Simulation summary

r2SCAN meta-GGA gives MgPd2Sn2 (P-3m1) a bulk modulus B of 98 GPa. r2SCAN meta-GGA predicts that MnAsSe (Pmn21) has a bulk modulus B of 61 GPa. r2SCAN meta-GGA gives Zr3NiRh2Zn3 (P-62m) a bulk modulus B of 150 GPa. Measurements on B (Pnnm) find a bulk modulus of 227 GPa (γ (orthorhombic)). r2SCAN meta-GGA predicts that B (Pnnm) has a bulk modulus B of 227 GPa.